First-principles data

molybdenum pentafluoride (space group C2/m) was studied in PBE0 (remark: it relaxed far from the starting structure), where its Mo spin moment equals 0.48 μB.